CeMnSi2 (Cmcm) / DFT-r2SCAN / n(Ce 5d) per atom summed over filled states 2.4 / E_F-referenced center of mass of the occupied Ce 5d partial DOS -2.76 eV / n(Ce 4f) per atom summed over filled states 1.1 / E_F-referenced center of mass of the occupied Ce 4f partial DOS -0.41 eV / n(Mn 3d) per atom summed over filled states 5.6 / E_F-referenced center of mass of the occupied Mn 3d partial DOS -3.02 eV
Cu2FeInTe4 (I-4) / r²SCAN+rVV10 shifted to the HSE06 gap / calculated absorption edge offset above E_g 0.27 eV / energy at which direct absorption first reaches 10 per micrometre 1.16 eV / direct absorption coefficient at 589 nm 57 per μm / ideal solar cell efficiency for a 0.5 μm thick absorber with direct absorption only 16.4 %
Ni6Zn5Ga (P2/m) / DFT-r2SCAN / shear modulus G 72.8 GPa / E-modulus 191 GPa / Poisson's ratio 0.31 / density ρ 8.92 g/cm^3 / bulk modulus (K) 172 GPa / universal anisotropy 1.9
non-crystalline AlHfZrON (32.1 at.% Al, 5.5 at.% Hf, 4.6 at.% Zr, 36.4 at.% O and 21.4 at.% N) / r²SCAN+rVV10 (remark: a learned potential made the glass; this method failed its lab check; its conductivities tend to be low) / Allen-Feldman thermal conductivity at 100 K 0.410 W/mK / Allen-Feldman thermal conductivity at 150 K 0.641 W/mK / Allen-Feldman thermal conductivity at 200 K 0.822 W/mK / Allen-Feldman thermal conductivity at 250 K 0.959 W/mK / Allen-Feldman thermal conductivity at 400 K 1.19 W/mK / Allen-Feldman thermal conductivity at 500 K 1.27 W/mK
CrMn2Pd (I-4m2) / DFT-r2SCAN / magnetization M 1.07 μ_B/atom
Rb2KVS4 (Pmmn) / r²SCAN+rVV10 / m_h* along a 0.53 m₀ / hole effective mass along the b axis 2.9 m₀ / c-axis hole mass m_h,c 12 m₀
KAuS2O8 (P-1) / DFT-HSE06 / formation enthalpy -1.31 eV atom⁻¹
Rh2PdSn (P4/mmm) / DFT-r2SCAN / D(E_F) with spin-orbit interaction 0.89 per eV per atom
Pmn21 Ag3AsS4(110) on Fm-3m K2PtCl6(100) / r²SCAN+rVV10 with HSE06 band edges / VBM of Ag3AsS4 relative to K2PtCl6 0.67 eV / CBM of Ag3AsS4 relative to K2PtCl6 -0.67 eV
TeAsCl (P63mc), +2.4% uniaxial deformation along [1-100] / DD-RSH-CAM / calculated lowest direct bandgap 1.713 eV
RbSrOs2O8 (C2/m) / DFT-r2SCAN / m(Os) 0.13 Bohr magnetons
Sc2InAlN4 (R-3m), +1.5% biaxial strain in the (0001) plane / rMS-RPBEl / calculated lowest direct bandgap 2.486 eV
Sc2In3UTe6 (C2/m) / r²SCAN+rVV10 / d_NN(Sc–Te) 2.95 Å / d_NN(U–Te) 3.12 Å / d_NN(In–Te) 3.28 Å
La7Ga3 (P63mc) / DFT-r2SCAN / formation enthalpy -0.42 eV atom⁻¹
Ca3CrTa3N8 (R-3m) / DFT-r2SCAN / average QTAIM atomic volume of Ca 11.5 Å³ / average QTAIM atomic volume of Cr 8.4 Å³ / average QTAIM atomic volume of Ta 9.9 Å³ / average QTAIM atomic volume of N 14.2 Å³
Mg2ZnSe2Te (I-4m2) / SevenNet-0 (machine-learned potential) / elastic stiffness c44 21.46 GPa / ν_VRH 0.331 / polycrystalline longitudinal sound velocity 4.136 km s⁻¹ / isotropic aggregate V_S 2.077 km s⁻¹ / Debye temperature from elastic constants 228.4 K
monoclinic double perovskite Sr2InNbO6, substitutional N on the O site (NO), 4e site (0.19, 0.21, 0.46) / r²SCAN with HSE06 band edges (remark: further charges may be stable) / zero-phonon line for electron capture in charge state 0 3.35 eV / relaxation energy E_rel (electron capture, initial charge 0) 1.27 eV / mean phonon energy of the q → q − 1 electron-capture transition with q = 0 54 meV / lower bound to the Huang-Rhys S factor for electron capture at a centre in charge state 0 23.6 / classical ΔE_b for nonradiative electron capture at charge 0 0.85 eV / luminescence band maximum for radiative capture of an electron by the defect with charge 0 2.08 eV
FeNi2Pt3 (Cmmm) / DFT-r2SCAN / absolute local spin moment on Fe including SOC 3.39 Bohr magnetons / absolute local spin moment on Ni including SOC 0.89 Bohr magnetons / absolute local spin moment on Pt including SOC 0.38 Bohr magnetons / net spin moment with SOC 6.05 μB per formula unit
non-crystalline Si2N2O, substitutional S on the O site (SO) / DFT-HSE06 (remark: this method missed its lab check in oxides; a learned potential made the glass; only 2 of 6 sites gave a value) / spread (1σ) across sites of the vertical defect level above E_v for charge -1 to 0 0.08 eV
non-crystalline Te-As-Si (26 at.% As and 23 at.% Si, balance Te) / r²SCAN+rVV10 (remark: a learned potential made the glass) / specific heat capacity in the harmonic approximation at 100 K 0.183 J g⁻¹ K⁻¹ / specific heat capacity in the harmonic approximation at 150 K 0.217 J g⁻¹ K⁻¹ / specific heat capacity in the harmonic approximation at 200 K 0.237 J g⁻¹ K⁻¹ / specific heat capacity in the harmonic approximation at 250 K 0.248 J g⁻¹ K⁻¹ / specific heat capacity in the harmonic approximation at 300 K 0.255 J g⁻¹ K⁻¹ / specific heat capacity in the harmonic approximation at 400 K 0.263 J g⁻¹ K⁻¹
Tm2MgSe4 (Fd-3m) / DFT-r2SCAN / fixed-lattice dE_CBM/dT at 300 K -0.01 meV/K / zero-point renormalization of the conduction band minimum at fixed lattice parameters -35 meV / conduction band edge shift at 300 K (fixed lattice) -30 meV
Zr2Cu7 (C2/m) / DFT-r2SCAN / Im ε_inter at ħω = 3 eV 13 / Im ε_inter at ħω = 5 eV 8.0
MnCr2F8 (I-42m), at 300 K / r²SCAN+U / median mean free path of heat carriers 10 nm / median velocity of the phonons responsible for heat conduction 2.8 km s⁻¹ / median heat-carrier lifetime 3.7 ps
CoGa2Al6 (P-62m) / DFT-r2SCAN / temperature coefficient of resistance (TCR) at 300 K 0.35 % per K / 77 K resistivity 4.1 μΩ-cm / resistivity of a 8 nm nanowire along the most favorable of the three axes at 300 K 21 μΩ-cm / current-weighted average electron MFP ⟨ℓ⟩ at 300 K 8.1 nm / Drude lifetime τ_D at T = 300 K 5.8 fs / electronic contribution to the thermal conductivity at 300 K (Wiedemann–Franz law) 36 W/mK